Simulation summary

compound; space group; method; result
rhombohedral Sc4Hf3NbN8; R-3m; r²SCAN; "plasma frequency 5.17 eV; root-mean-square Fermi velocity 6.64 ×10⁵ m/s; ρ0 × λ 13.0 ×10⁻¹⁶ Ω m²; plasma frequency along the direction where it is lowest 4.88 eV; ωp,max 5.32 eV; ρλ product along the best axis 12.3 ×10⁻¹⁶ Ω m²"
monoclinic SrRuN3; P2/m; r²SCAN; "plasma frequency 2.68 eV; root-mean-square Fermi velocity 3.40 ×10⁵ m/s; ρ0 × λ 26.9 ×10⁻¹⁶ Ω m²; plasma frequency along the direction where it is lowest 1.41 eV; ωp,max 3.92 eV; ρλ product along the best axis 14.0 ×10⁻¹⁶ Ω m²"
orthorhombic Hf3Rh2Si3; Cmcm; r²SCAN; "plasma frequency 3.19 eV; root-mean-square Fermi velocity 3.36 ×10⁵ m/s; ρ0 × λ 18.2 ×10⁻¹⁶ Ω m²; plasma frequency along the direction where it is lowest 3.10 eV; ωp,max 3.29 eV; ρλ product along the best axis 16.4 ×10⁻¹⁶ Ω m²"
hexagonal Be; P6_3/mmc; r²SCAN; "plasma frequency 5.95 eV; root-mean-square Fermi velocity 13.8 ×10⁵ m/s; ρ0 × λ 19.6 ×10⁻¹⁶ Ω m²; plasma frequency along the direction where it is lowest 4.98 eV; ωp,max 6.37 eV; ρλ product along the best axis 17.6 ×10⁻¹⁶ Ω m²"
orthorhombic BaSrPd2In4; Amm2; r²SCAN; "plasma frequency 3.80 eV; root-mean-square Fermi velocity 6.13 ×10⁵ m/s; ρ0 × λ 22.2 ×10⁻¹⁶ Ω m²; plasma frequency along the direction where it is lowest 3.71 eV; ωp,max 3.90 eV; ρλ product along the best axis 21.4 ×10⁻¹⁶ Ω m²"
TiNi4Rh; F-43m; r²SCAN; "plasma frequency 3.15 eV; root-mean-square Fermi velocity 2.18 ×10⁵ m/s; ρ0 × λ 12.0 ×10⁻¹⁶ Ω m²; transport spin polarization Pt -8 %"
tetragonal Mg2FePt9; P4/mmm; r²SCAN; "plasma frequency 4.15 eV; root-mean-square Fermi velocity 3.46 ×10⁵ m/s; ρ0 × λ 11.1 ×10⁻¹⁶ Ω m²; plasma frequency along the direction where it is lowest 2.79 eV; ωp,max 4.69 eV; ρλ product along the best axis 8.89 ×10⁻¹⁶ Ω m²"
orthorhombic Sc5HfNi6; Immm; r²SCAN; "plasma frequency 5.50 eV; root-mean-square Fermi velocity 5.15 ×10⁵ m/s; ρ0 × λ 8.74 ×10⁻¹⁶ Ω m²; plasma frequency along the direction where it is lowest 5.15 eV; ωp,max 5.79 eV; ρλ product along the best axis 7.99 ×10⁻¹⁶ Ω m²"